rigid-ion Morse (force field) predicts that GeTi<sub>3</sub>O<sub>8</sub> (P312) (remark: doubtful) has a unit cell volume (Z = 2) of 543.2 Å³.